Computed values

crystal & space group & method & calculated electronic band gap [eV] \\
\hline
AgZrMg & P4/nmm, No. 129 & PBEsol & 0.00 \\
Cu3RhO6 & R3 & r2SCAN & 0.22 \\